Computed values

r2SCAN+U predicts that PbNpOsO6 [P-31c] has a magnetic moment per formula unit of 0.00 μB.

r2SCAN+D4 predicts that W3O4F10 [P1] has a total magnetic moment of 0.00 μB/formula unit.

LDA+U predicts that V2NiF12 [P-1, no. 2] has a net moment of 2.00 μB/formula unit.

r2SCAN+U gives lithium chromate(V) [Pmn21, no. 31] a total spin moment per formula unit of 1.00 μB.

r2SCAN+rVV10 predicts that Mg5CBi2 [P4/mmm] has a net magnetic moment of 0.00 μB per formula unit.

r2SCAN+U gives VFeNa2O4 [P2/m, no. 10] (remark: the magnetic order is undecided) a magnetic moment of 0.00 μB/formula unit.

r²SCAN predicts that Hf2Pb2B [P-3m1] (remark: the magnetic order is undecided) has a total magnetic moment per formula unit of 0.76 μB.

PBE0 predicts that ZrYb3F10 [Cmcm, no. 63] has a magnetic moment of 0.00 μB per formula unit.

PBE0 predicts that BeSr6Ba23O30 [P1, no. 1] has a total magnetic moment of 0.00 μB per formula unit.

GGA-PBE predicts that Cs6Te2S [P-3m1, no. 164] has a total magnetic moment per formula unit of 0.00 μB.

v2-sregTM predicts that Pd5Ni [Cmmm, no. 65] has a M_tot per f.u. of 2.53 Bohr magnetons.

r2SCAN+rVV10 predicts that AgAsSe3 [Pna21, no. 33] has a net moment per formula unit of 0.00 μB.

r2SCAN+rVV10 predicts that Cd2SnSiAs4 [I-4] has a M_tot per f.u. of 0.00 Bohr magnetons.

r2SCANh predicts that Al35SiAs18P18 [Pm, no. 6] has a magnetic moment of 0.00 μB/formula unit.

GGA-PBE gives LiF3 [R-3m, no. 166] a total magnetic moment per formula unit of 0.00 μB.

GGA-PBEsol gives La2CrRu3P4 [P-4m2] (remark: another spin order may be lower) a magnetic moment of 2.42 μB/formula unit.

r²SCAN gives AcAsO4 [P21/c, no. 14] a total spin moment of 0.00 μB per formula unit.

r²SCAN predicts that Mn2BaSbP [I4mm, no. 107] has a net moment per formula unit of 0.00 μB.

BEEF-vdW gives Co4Mn2SiGe [P4/mmm, no. 123] a magnetic moment of 10.0 μB per formula unit.

LDA gives Cu3Co [Pmmm, no. 47] (remark: another spin order may be lower) a magnetic moment per formula unit of 1.38 μB.

r²SCAN predicts that AlZn2Ni2 [I4/mmm, no. 139] has a net magnetic moment of 0.00 μB per formula unit.

HSE predicts that Cr7Au3O12 [P63/mcm, no. 193] has a magnetic moment of 0.00 μB/formula unit.

r2SCAN+rVV10 predicts that CuSi2P3 [P31, no. 144] has a total spin moment per formula unit of 0.00 μB.

HSE gives FeRbF6 [R-3m, no. 166] (remark: another spin order may be lower) a total magnetic moment of 3.00 μB per formula unit.